* rhombohedral Al4C3: DFT-PBEsol lattice constant a 3.338 Å, lattice constant c 24.99 Å, density 2.974 g/cm³, mean distance to the nearest neighbour 1.967 Å [lab value: a = 3.32, c = 24.95 Å (D7_1), density 2.99 g/cm³ (specific gravity)]